Calculated properties

At the r²SCAN+rVV10 level, orthorhombic SnGe$_{2}$Se$_{2}$S [Cmc2$_{1}$] shows a shortest Ge–S bond length of 2.40 Å, a shortest Ge–Se bond length of 2.52 Å and a shortest Sn–S bond length of 2.63 Å.

According to PBEsol+U, Be4ZnSe5 [R3m] has an average electron effective mass of 0.36 m_0.

At the WC level, Ge4STe3 [R3m] (remark: doubtful: the gap is so narrow that the bands may be inverted) shows an average electron effective mass of 0.26 m_0.

At the r²SCAN with HSE06 band edges level, a strontium-site vacancy in hexagonal SrAgP [P6$_{3}$/mmc] (at the defect's most favorable μ limit) shows a defect formation energy of the 0 charge state for E$_{F}$ at the valence band edge of 1.20 eV, a defect formation energy of the -1 charge state for E$_{F}$ at the valence band edge of 1.21 eV and a defect formation energy of the -2 charge state for E$_{F}$ at the valence band edge of 1.23 eV.